DFT results

[r²SCAN] a-Sc₂Sn₂O₇ on Si (remark: a learned potential made the glass; this method failed its lab check): gate insulator density ρ_ins = 4.872 g/cm³, ε_inf (insulator) = 3.879
[r²SCAN] ZnAuNb (space group #107): average QTAIM charge of Nb = 0.84 e, average QTAIM charge of Au = -0.80 e, average QTAIM charge of Zn = -0.04 e
[a thermal average over PBEsol's bands (fitted to HSE06's, with spin-orbit coupling)] Al₃AgP₂Te₂ (space group #115): conductivity effective mass of holes from the HSE06 band structure = 0.659 m0
[r2SCAN+rVV10] BaLaCuS3 (space group Cmcm): splitting of the top two valence bands = 0.00 eV
[HSE06 with r2SCAN's spin-orbit shift] 2D heterostructure WSeS/Mo₀.₅W₀.₅Se₂: calculated band gap E_g of Mo₀.₅W₀.₅Se₂ = 1.759 eV, calculated band gap E_g of WSeS = 1.904 eV
[r²SCAN] WLa₂O₆ (space group #121): crystal density = 6.18 g/cm³, decomposition energy (negative if stable) = 105 meV/atom, cohesive energy E_c = 6.82 eV atom⁻¹
[r2SCAN+rVV10] AcHAt2 (space group R3m): NN Ac–H separation = 2.55 angstrom, NN Ac–At separation = 3.46 angstrom
[HSE06 with spin–orbit coupling] half-Heusler BiPtSc, hole transport: thermoelectric power at 600 K and a carrier density of 1e+18 cm⁻³ = 15 uV/K, thermoelectric power at 600 K and a carrier density of 1e+19 cm⁻³ = 71 uV/K, thermoelectric power at 600 K and a carrier density of 1e+20 cm⁻³ = 116 uV/K
[r²SCAN] Al₂PtSr (space group #63), (010)-oriented surface, terminated by Sr over 2 Al: out-of-plane displacement of outer strontium atoms (positive away from the slab centre) = -0.18 angstrom
[r2SCAN+U] MnCu₃Li₃O₈ (space group #166): unsigned quadrupole coupling constant (QCC) of Cu = 10.9 MHz, highest zero-field quadrupole resonance frequency of the Cu nuclei = 5.56 MHz, zz component of the Mn electric-field-gradient tensor in its principal axis system = 1.03 ×10²¹ V/m², Mn quadrupolar asymmetry parameter η_Q = 0.00, unsigned quadrupole coupling constant (QCC) of Mn = 8.25 MHz, highest zero-field quadrupole resonance frequency of the Mn nuclei = 2.48 MHz
[r2SCAN+rVV10] Hf₃BaSb₄ (space group #69): V/N = 27 Å³ per atom
[r²SCAN] LaMg2Co (space group Cmcm): maximum local spin magnetic moment μ_spin within a sphere = 1.55 Bohr magnetons
[HSE06] 2H-WS₂, Ta_W defect: net spin moment at charge -1 = 0 Bohr magnetons
[r2SCAN with spin–orbit coupling] Ti(AsO4)F (space group C2/c), holes: thermoelectric power at 900 K and a carrier density of 1e+18 cm⁻³ = 824 uV/K, thermoelectric power at 900 K and a carrier density of 1e+19 cm⁻³ = 626 uV/K, thermoelectric power at 900 K and a carrier density of 1e+20 cm⁻³ = 428 uV/K, thermoelectric power at 900 K and a carrier density of 1e+21 cm⁻³ = 240 uV/K
[r²SCAN] CrSc₂TeO₈ (space group #65) (remark: without LO-TO splitting): highest-frequency Γ mode without LO–TO splitting = 787 1/cm
[r²SCAN] NdRh3B2 (space group P6/mmm): NN Rh–B separation = 2.22 angstrom, nearest-neighbour spacing d(Nd–Nd) = 3.12 angstrom
[HSEsol] GaLuSr₃O₆ (space group #167): total magnetic moment per atom = 0.0 μB per atom
[r2SCAN+rVV10] interface between Ir(001) and Zr-terminated SrZrO₃(010) (remark: this method failed a lab check: a work of adhesion's change between two substrates): work of interfacial separation per unit area = 1.75 J m-2, adhesion energy W_ad (capped at twice the metal's surface energy) = 1.75 J m-2, wetting angle = 120 degrees
[r²SCAN] Co₄MnGe₆ (space group #121): normalized volume derivative of the magnetic moment, (V/M)(dM/dV) = 0.28, bulk modulus of elasticity = 145 GPa
[r2SCAN+rVV10] RuSi₂O₇ (space group #1) (remark: the magnetic order is undecided): total magnetic moment per atom = 0.1 μB per atom
[r²SCAN] GaAg₂BO₄ (space group #132): V/N = 12 Å³ per atom
[r2SCANh+SOC] ZrHfGe₂O₈ (space group #8), at 5 GPa: calculated bandgap = 5.5 eV
[HSE06] amorphous O-W (25 at.% W, balance O), As_W defect (remark: this method failed its lab check; a learned potential made the glass): standard deviation of the thermodynamic transition level ε(0/-1) with respect to the VBM, over sites = 0.14 eV, standard deviation of the thermodynamic transition level ε(-2/-3) with respect to the VBM, over sites = 0.96 eV, standard deviation of the thermodynamic transition level ε(-1/-3) with respect to the VBM, over sites = 0.49 eV
[r2SCAN+rVV10 shifted to the HSE06 gap] C₃₀H₄₄N₂O₄ (space group #2): calculated absorption onset relative to the band gap = 0.08 eV, threshold energy for direct absorption of 10 per micrometer = 2.95 eV, α_dir(589 nm) = 0.00 per μm, η_max of an ideal 0.5 μm thick solar cell (direct transitions only) = 4.0 %
[GFN1-xTB (tight binding)] B₄P₃As (space group #160): V/N = 12 Å³ per atom
[r2SCAN with spin–orbit coupling] Sc2Rh5SiB2 (space group P4/mbm), electrons (remark: The undoped crystal's own electrons and holes change the coefficient by 10 μV/K or more up to 10²¹ per cm³ at 300 K, up to 10²¹ at 600 K and up to 10²¹ at 900 K, and the second set's often at heavier doping and lower temperature too. Those values hang on the overlap, and on giving electrons and holes the same relaxation time. r2SCAN can close a real gap. HSE06 gives these bands no gap): maximum power factor divided by relaxation time at 300 K = 2.3 ×10¹⁰ W/(m K² s), maximum power factor divided by relaxation time at 600 K = 9.6 ×10¹⁰ W/(m K² s), maximum power factor divided by relaxation time at 900 K = 20 ×10¹⁰ W/(m K² s)
[SCAN] La2MnFeO6 (space group R-3): density of states within about 0.2 eV of the Fermi energy = 0.169 states/eV per atom, spin polarization near the Fermi level = -99.02 %, largest single-site spin moment (m_max) = 3.585 Bohr magnetons
[r2SCAN+rVV10] InNa₂RbBr₄ (space group #10): formation energy from the elements = -1.5 eV atom⁻¹
[r²SCAN] SrRu2Ga2B (space group P4/mmm): density of electronic states at ε_F = 0.36 per eV per atom
[LDA] ZnCaAsN (space group #129): V/N = 16 Å³ per atom
[r2SCAN+rVV10] R-3m BaSiF6(10-10) on Fddd InOF(011): interface separation energy = 0.599 J m-2, minimum distance across the interface d_min = 2.26 angstrom, interfacial dipole = 0.221 eV
[r²SCAN] Al₄ZnIr₅ (space group #123): bulk modulus B_0 = 248 GPa